Compound; Space group; System; Theory; Remark; Elastic stiffness c12 [GPa]
HfBiSb; P4/nmm; 1 + 1 superlattice; DFT-PBEsol; doubtful; 93.31